Simulation summary

| Compound | Space group | Case | Functional | Remark | Energy relative to the ferromagnetically initialized state [meV per Fe atom] |
|---|---|---|---|---|---|
| Fe3N2 | I4/mmm | nonmagnetic calculation | rSCAN | doubtful: it includes the strain energy of another functional's geometry | 747.0 |